| Crystal | Symmetry | Case | Method | Maximum first-shell Mo–neighbour separation r$_{max}$ [Å] | Lattice strain Δd/d$_{0}$ of the (001) planes [%] |
|---|---|---|---|---|---|
| Mo$_{7}$W$_{5}$ | P2/m | +1% equibiaxial strain in (001) | r²SCAN | 2.768 | -0.834 |